Sr2GaRuO6 (Fm-3m)
functional: r2SCAN + SOC
orbital moments (spins along c, O): 0.003 μB
orbital moments (spins along a, O): 0.003 μB

Pd₂Nd₂O₇ (Fd-3m)
functional: r²SCAN
distance to the next valence band: 0.00 eV

Bi₂PdRuHf₂ (I-42d), O substitutional on Bi, at the allowed chemical potentials that minimize its formation energy
functional: r2SCAN with HSE06 band edges
formation energy with Fermi level at valence band top (charge 0): 4.97 eV
formation energy with Fermi level at valence band top (charge -1): 4.98 eV
formation energy with Fermi level at valence band top (charge -2): 5.41 eV

InPdHfLi (F-43m)
functional: GGA-PBEsol
calculated smallest direct gap: 1.346 eV

AlTi₂C MAX phase (P6₃/mmc)
functional: r²SCAN
remark: without LO-TO splitting
highest zone-center phonon: 650 cm-1

SnBa₄S₅ (I4)
functional: r2SCAN+rVV10 shifted to the HSE06 gap
refractive index at long wavelengths: 2.31
electronic permittivity: 5.33
refractive index at 589 nm: 2.47
birefringence at long wavelengths: 0.027
birefringence at 589 nm: 0.008
onset of direct absorption at 1 per μm: 3.16 eV

potassium dithionate (P321)
functional: r²SCAN
bulk over shear modulus: 1.52
longitudinal sound speed: 3.54 km/s
transverse sound speed: 2.09 km/s
mean sound speed: 2.32 km/s
Debye temperature: 267 K
minimum lattice thermal conductivity: 0.64 W/(m K)

C2H5BrN6PbS (P21/c)
functional: HSE
calculated least direct gap: 4.07 eV
calculated band gap with spin-orbit coupling: 3.70 eV
calculated least direct gap with spin-orbit coupling: 3.72 eV

rhombohedral Bi₄Se₃(0001)/hexagonal ZnS(0001)A [4H polytype] stack
functional: r2SCAN+rVV10
shortest distance across: 2.46 Å
interface dipole: 0.38 eV

InSiAs (Imm2)
functional: r2SCAN+rVV10
quadrupole coupling size (As): 52.4 MHz
highest NQR line (As): 28.1 MHz

ZrHf₃BN₃ (Pm-3m)
functional: r²SCAN
remark: metallic, and in good metals electrons carry most of the heat
bulk over shear modulus: 1.41
longitudinal sound speed: 6.45 km/s
transverse sound speed: 3.90 km/s
mean sound speed: 4.31 km/s
Debye temperature: 557 K
minimum lattice thermal conductivity: 1.5 W/(m K)

CuZr₆Sb₂ (P-62m), In substitutional on Sb, In doping level: 16.7%
functional: r²SCAN
lattice constant a: 7.756 Å
lattice constant c: 3.747 Å
mean distance from the doped site to its 9 nearest neighbours: 3.024 Å
change in volume per atom: 0.211 %

Ti₃ZrMgS₈ (R-3m)
functional: r²SCAN
mean Bader charge (Mg): 1.71 e
mean Bader charge (Zr): 2.11 e
mean Bader charge (Ti): 1.80 e
mean Bader charge (S): -1.15 e

LaMnO4 (P21/c)
functional: HSE
calculated band gap: 2.95 eV

Pt₆Ni₅Sb (Immm)
functional: r²SCAN
electrons per atom (filled shells, Sb 5p): 3.3
band centre from the Fermi level (filled shells, Sb 5p): -5.66 eV

IrCaGe (P4/nmm)
functional: r²SCAN
states at Fermi level with spin-orbit coupling: 0.54 per eV per atom

Bi₂RhLa₆ (P-62m)
functional: r2SCAN+rVV10
states at the Fermi level: 0.83 per eV per atom

Zn₂CaSb₂ (P-3m1), Li substitutional on Zn, at the allowed chemical potentials that minimize its formation energy
functional: r2SCAN+rVV10 with HSE06 band edges
remark: Its formation energy is below zero at every Fermi level, so either the crystal takes up this defect in bulk, or a competing phase that would limit it isn't listed
formation energy with Fermi level in mid gap: -0.37 eV

CdIn4Sb4Se (Cm), neutral Sb-on-In antisite (site 4 of 4), 30-atom cell
functional: BEEF-vdW
remark: doubtful
net spin moment of the cell: 0.222 μB
largest spin moment on one atom: 0.024 μB

Gd2Zn2Cu (C2/m)
functional: GGA-PBEsol
lowest optical phonon at the zone centre (negative if imaginary): 52.72 cm⁻¹

AgBiSTe (R3m)
functional: AFQMC
cohesive energy: 2.952 eV/atom

SnIn₂O₅ (Cmcm)
functional: GGA-PBEsol
static dielectric constant: 11.1

sodium manganese silicate (Pc)
functional: r2SCAN+U
elastic constant (C11): 116 GPa
elastic constant (C12): 45.9 GPa
elastic constant (C13): 61.7 GPa
elastic constant (C22): 119 GPa
elastic constant (C23): 73.8 GPa
elastic constant (C33): 114 GPa

Ta₂O₅ glass, interstitial Cu, site average
functional: HSE
remark: this method failed its lab check; a learned potential made the glass
effective correlation energy U (charge +2): 1.89 eV